Computed values

Formula; Symmetry; Case; Theory; S at carrier concentration 1e+18 cm⁻³ and T = 300 K [μV K⁻¹]; S at carrier concentration 1e+19 cm⁻³ and T = 300 K [μV K⁻¹]; S at carrier concentration 1e+20 cm⁻³ and T = 300 K [μV K⁻¹]
CdCu₂SiSeS₃; Cm; mobile electrons; r2SCAN + spin-orbit coupling; -286; -117; -32